Simulation summary

According to r2SCAN, Fe3Mo3Pt2 (R32) (remark: doubtful: it relaxed to a cell whose proportions differ from the given one's by over 8%) has a unit cell volume (hexagonal axes, 24 atoms) of 342.5 Å³ and a volume per atom of 14.27 Å³.

At the r2SCAN level, trigonal Ir2AlGe2 (P-3m1) shows a cell volume of 79.20 Å³ and a number of atoms in the cell of 5.

At the r2SCAN+U level, triclinic NaCa2Fe2O5 (P-1) shows a volume of the conventional unit cell (20 atoms) of 235.6 Å³.

According to MACE-MPA-0 (machine-learned potential), delafossite ScCuO2 (R-3m) has a conventional cell volume (hexagonal axes) of 157.4 Å³, a number of atoms in the cell of 12 and a volume per atom of 13.11 Å³.

According to PBEsol, Al2CO (R-3m) has a unit cell volume (hexagonal axes) of 238.9 Å³ and a number of formula units Z of 6.

At the PBEsol level, tetragonal SrFePbBi (I4/mmm) shows a conventional cell volume (16 atoms) of 433.9 Å³ and a volume per atom of 27.12 Å³.

At the r2SCAN level, monoclinic YTa3N6 (P2_1/m) shows a conventional cell volume of 227.0 Å³ and a number of formula units Z of 2.

According to r2SCAN, hexagonal diamond Si (P6_3/mmc) has a cell volume V (4 atoms) of 80.66 Å³.

According to r2SCAN, infinite-layer NdNiO2 has a volume of the conventional unit cell (Z = 1) of 50.28 Å³.

According to r2SCAN+rVV10, RbK2SmV2O8 (P-3m1) has a volume of the unit cell of 235.2 Å³ and a number of formula units Z of 1.

At the PET-OMat-S (machine-learned potential) level, tetragonal BaLi2SnSe4 (I-42m) shows a cell volume of 446.8 Å³, a number of formula units Z of 2 and a volume per atom of 27.92 Å³.

According to r2SCAN, monoclinic InGaY4Sb6 (Cm) has a volume of the conventional unit cell of 841.6 Å³ and a number of formula units Z of 2.

At the PBEsol level, InB6N4As3 (Imm2) shows a cell volume of 284.8 Å³ and a number of formula units Z of 2.

According to r2SCAN, orthorhombic Sc2Ga2InN5 (Immm) has a unit-cell volume of 218.8 Å³ and a number of formula units Z of 2.

At the PET-OMAD-S (machine-learned potential) level, orthorhombic ScGa2 (Cmcm) shows a unit cell volume (12 atoms) of 214.1 Å³ and a volume per atom of 17.84 Å³.

At the r2SCAN level, monoclinic Lu2ZnGeO6 (P2_1/c) shows a volume of the conventional unit cell of 215.2 Å³ and a number of atoms in the cell of 20.

According to r2SCAN+rVV10, rhombohedral Li2MgSn2Se4 (R3m) has a unit-cell volume (hexagonal axes) of 608.3 Å³ and a number of atoms in the cell of 27.

According to SevenNet-l3i5+D3(BJ) (machine-learned potential), orthorhombic Y3In4AlN8 (C222) has a unit cell volume of 413.2 Å³, a number of formula units Z of 2 and a volume per atom of 12.91 Å³.

At the SevenNet-0 (machine-learned potential) level, monoclinic Rb2BaZn2S4 (C2/m) shows a conventional cell volume of 527.6 Å³ and a number of atoms in the cell of 18.

At the r2SCAN level, trigonal Ta5Ru7 (P-3m1) shows a conventional cell volume of 188.7 Å³ and a number of atoms in the cell of 12.

According to LDA, CuAu-ordered CuInS2 has a cell volume V of 81.23 Å³, a number of formula units Z of 1 and a volume per atom of 20.31 Å³.

At the r2SCAN+U level, monoclinic Rb2TlMo3F12 (C2/m) shows a cell volume (36 atoms) of 678.6 Å³.

According to PBE, cubic Zr6VSiC2 (Fm-3m) has a volume of the unit cell of 733.2 Å³ and a number of formula units Z of 4.

At the PW91 level, trigonal Sc2BN3 (P-3m1) shows a unit-cell volume (Z = 1) of 57.09 Å³.

According to PBEsol, NaSnCl3 (Pm) has a volume of the conventional unit cell of 161.0 Å³ and a number of formula units Z of 1.

According to GFN1-xTB (tight binding), tetragonal AgCu8 (I4/mmm) has a cell volume V (18 atoms) of 260.7 Å³.

According to r2SCAN+rVV10, In2TiTe4 (I-4) has a cell volume V (Z = 2) of 492.5 Å³ and a volume per atom of 35.18 Å³.

At the r2SCAN level, paralstonite BaCa(CO3)2 shows a unit-cell volume of 400.5 Å³ and a number of atoms in the cell of 30.

According to r2SCANh, orthorhombic Zn2TcO4 (Imma) has a volume of the unit cell (Z = 4) of 309.7 Å³ and a volume per atom of 11.06 Å³.

According to PET-MAD-S 1.6 (machine-learned potential), cubic Ta3WC4 (Pm-3m) has a unit cell volume (8 atoms) of 87.05 Å³.

At the r2SCAN level, tetragonal ordered Cd0.5Zn0.5S (I-42d) shows a unit-cell volume of 356.2 Å³, a number of atoms in the cell of 16 and a volume per atom of 22.26 Å³.

At the MACE-MPA-0 (machine-learned potential) level, CsRbMnF6 (F-43m) shows a conventional cell volume (Z = 4) of 710.0 Å³.